Calculated properties

Compound & Symmetry & Method & Mean Bader basin volume (La) [Å³] & Mean Bader basin volume (Zn) [Å³] & Mean Bader basin volume (Al) [Å³] \\
\hline
Al$_{3}$LaZn & I4mm, No. 107 & r²SCAN & 23.4 & 24.7 & 17.9 \\